{"formula": "orpiment (arsenic trisulfide)", "case": "electrons as charge carriers", "xc": "HSE06 + SOC", "peak relaxation-time-normalized power factor at 300 K [×10¹⁰ W/(m K² s)]": 13, "peak relaxation-time-normalized power factor at 600 K [×10¹⁰ W/(m K² s)]": 24, "peak relaxation-time-normalized power factor at 900 K [×10¹⁰ W/(m K² s)]": 32}
{"formula": "orthorhombic ruthenium sesquisilicide", "case": "mobile holes (h⁺)", "xc": "HSE06 + SOC", "peak relaxation-time-normalized power factor at 300 K [×10¹⁰ W/(m K² s)]": 2.5, "peak relaxation-time-normalized power factor at 600 K [×10¹⁰ W/(m K² s)]": 6.7, "peak relaxation-time-normalized power factor at 900 K [×10¹⁰ W/(m K² s)]": 11}
{"formula": "Ca2TiO4", "sg": "No. 139", "case": "electrons as charge carriers", "xc": "r2SCAN + SOC", "peak relaxation-time-normalized power factor at 300 K [×10¹⁰ W/(m K² s)]": 9.8, "peak relaxation-time-normalized power factor at 600 K [×10¹⁰ W/(m K² s)]": 19, "peak relaxation-time-normalized power factor at 900 K [×10¹⁰ W/(m K² s)]": 27}
{"formula": "Pb3TiO6", "sg": "No. 36", "case": "electrons as charge carriers", "xc": "r2SCAN + SOC", "peak relaxation-time-normalized power factor at 300 K [×10¹⁰ W/(m K² s)]": 3.3, "peak relaxation-time-normalized power factor at 600 K [×10¹⁰ W/(m K² s)]": 7.8, "peak relaxation-time-normalized power factor at 900 K [×10¹⁰ W/(m K² s)]": 10}